Simulation summary

Within HSE06+SOC, conduction-band electrons in Mg5SeS4 (I4/mmm) is found to have a highest power factor over relaxation time (300 K) of 7.0 ×10¹⁰ W/(m K² s), a highest power factor over relaxation time (600 K) of 17 ×10¹⁰ W/(m K² s) and a highest power factor over relaxation time (900 K) of 33 ×10¹⁰ W/(m K² s). MnNi3Ga2 (P4/mmm) was studied in DFT-r2SCAN, where its net magnetic moment equals 0.00 μB/atom. Ni(111) on Bi2O3(−101) (bismite structure) was studied in r2SCAN+rVV10 (remark: this method failed a lab check: a work of adhesion's change between two substrates), where its work of separation equals 1.12 J/m², its work of adhesion (at most twice the metal's surface energy) equals 1.12 J/m² and its contact angle equals 123 degrees. Zn2MnNpO6 (R-3) was studied in r2SCAN+U, where its effective density of valence states at 300 K equals 6.3e+19 per cm³, its distance to the next valence band of its spin equals 0.41 eV and its distance to the valence top of the other spin equals 1.64 eV. Ag14AuTe (Amm2) was studied in DFT-r2SCAN, where its plasma frequency equals 4.68 eV, its rms Fermi velocity equals 7.50 ×10⁵ m/s, its resistivity times mean free path equals 18.5 ×10⁻¹⁶ Ω m², its lowest plasma frequency equals 4.18 eV, its highest plasma frequency equals 5.05 eV and its resistivity times mean free path along best axis equals 16.9 ×10⁻¹⁶ Ω m². Within DFT-r2SCAN, Mg2Ge3O8 (C2/m) is found to have an electronic permittivity of 3.28, an ionic permittivity of 6.04, a refractive index of 1.81, a birefringence of 0.143, a reflectance below the gap of 0.083 and an electronic polarisability of 13.9 Å³ per formula unit. Within DFT-HSE06, K2ZnSe2 (Ibam) (on the lattice of K2ZnTe2) is found to have a calculated smallest direct gap of 2.470 eV. Within r2SCAN+rVV10, Cs4RbCl5 (I4/mmm) is found to have an energy above hull of 38 meV/atom, a cohesive energy of 3.34 eV/atom and a density of 3.27 g/cm³. Within r2SCAN+rVV10, melt-quenched amorphous Si–Ca–O–N (26.5 at.% Si, 13 at.% Ca, 49.6 at.% O and 10.9 at.% N) (remark: a learned potential made the glass) is found to have a density of 2.75 g/cm³. CuMg(SeO4)2 (P21/c) was studied in DFT-r2SCAN, where its net magnetic moment equals 0.00 μB/atom. CaRuNiSi2 (I-4m2) was studied in LAK, where its density of states within about 0.2 eV of the Fermi level equals 0.335 states/eV per atom. Within HSE06 with spin-orbit coupling where it matters, at 300 K, BeSnAsP (Cc) is found to have a density-of-states mass of the electrons in HSE06 of 0.78 mₑ. γ-In2Se3 (P61) (at a temperature of 300 K) was studied in r2SCAN+rVV10, where its median free path (heat carriers) equals 67 nm, its median speed (heat carriers) equals 1.5 km/s and its median lifetime (heat carriers) equals 40 ps. Within r2SCAN+rVV10, Ti3AsTe3 (P63/m) is found to have an electrons per atom (filled shells, Ti 3d) of 2.9, a band centre from the Fermi level (filled shells, Ti 3d) of -2.11 eV, an electrons per atom (filled shells, As 4s) of 1.6, a band centre from the Fermi level (filled shells, As 4s) of -11.36 eV, an electrons per atom (filled shells, As 4p) of 3.9 and a band centre from the Fermi level (filled shells, As 4p) of -3.46 eV. Within DFT-r2SCAN, Ti5Rh2In4 (Pbam) is found to have an absorption of a small sphere in water (400 to 700 nm) of 15 μm²/μm³ and an absorption of a small sphere in water (700 to 1350 nm) of 4.5 μm²/μm³. Hg3S2I2 (Imma) was studied in r2SCAN+rVV10, where its elastic constant (C11) equals 30.2 GPa, its elastic constant (C12) equals 20.6 GPa, its elastic constant (C13) equals 22.2 GPa, its elastic constant (C22) equals 25.2 GPa, its elastic constant (C23) equals 18.7 GPa and its elastic constant (C33) equals 29.1 GPa. Within DFT-r2SCAN, Li3Sc3SnGe2 (P-62m) is found to have a formation energy of -0.72 eV/atom. Within DFT-HSE06, CoSb2-type IrN2 (uniaxially strained by +2.4% along [010]) is found to have a calculated band gap of 1.22 eV. Within r2SCAN+rVV10 shifted to the HSE06 gap, BaEr2Se4 (Pnma) is found to have a refractive index at long wavelengths of 2.49, an electronic permittivity of 6.18, a refractive index at 589 nm of 2.66, a birefringence at long wavelengths of 0.054, a birefringence at 589 nm of 0.076 and an onset of direct absorption at 1 per μm of 2.94 eV. InGa2S2Se (Cm) was studied in rVV10, where its formation energy equals -0.59 eV/atom. Re3S5Se (P3m1) was studied in rVV10, where its formation energy equals -0.30 eV/atom. Cs4KMn3Br12 (Im-3m) was studied in DFT-HSE06, where its sizes of the largest moments within atomic spheres (Mn) equals 4.35 μB. Within r2SCAN+rVV10, NaTcCl4 (P-1) is found to have an electron mass (at 9° from the normal to the bc plane) of 5.8 m_e, an electron mass (at 16° from c) of 8.8 m_e and an electron mass (at 8° from b) of 32 m_e. Within r2SCAN+rVV10, against HSE06's band edges, P on the S site in GeS2 (I-43m) is found to have a defect's donor level, below the conduction-band bottom of 2.19 eV, a defect's acceptor level, above the valence-band top of 2.10 eV, a defect's deepest level, from the nearer band edge of 1.62 eV, a peak energy of the acceptor's emission of 1.70 eV and a defect's classical barrier to capture of 1.81 eV. LiNi2Si(110) (Fm-3m) (d_slab = 7.7 Å) was studied in mBEEF, where its work function equals 4.13 eV. Within r2SCAN shifted to the HSE06 gap, Ga2Al4O8(O2) (Pnnm) is found to have a refractive index at 589 nm (along a) of 1.62, a refractive index at 589 nm (along b) of 1.72 and a refractive index at 589 nm (along c) of 1.61. Within DFT-PBEsol, SbAlB2P4 (P3m1) is found to have a density of states within about 0.2 eV of the Fermi level of 0.205 states/eV per atom. Y4ZrN5 (Immm) was studied in DFT-r2SCAN, where its bulk modulus equals 187 GPa. FeAu2 (I4/mmm) was studied in DFT-r2SCAN, where its sizes of spin moments (with spin-orbit coupling, Fe) equals 3.28 μB. Within DFT-r2SCAN, W interstitial migration in CaF2 (Fm-3m) (fluorite-type, charge state +2) (remark: 4 of the search's elastic bands or relaxations gave no result, which could hide a lower path; r2SCAN's barrier changed by -0.58 eV from the smaller supercell to the larger, so it may not be converged in the cell's size; The program warned of excitonic_instability at the lowest form or on the highest hop, so an electronic state may not be the lowest; At the highest saddle the closed shell isn't the lowest electronic state) is found to have a migration barrier (in all three dimensions) of 3.67 eV. orthorhombic perovskite LuCoO3 was studied in r2SCAN with the gap of HSE06, with independent particles, where its film's extinction coefficient k at 365 nm equals 0.13 and its film's refractive index n at 365 nm equals 3.17. The H interstitial in α-NaFeO2-type KBiS2 was studied in DFT-HSE06, where its transition level above valence band (+1/-1) equals 1.99 eV and its transition level below conduction band (+1/-1) equals 0.14 eV.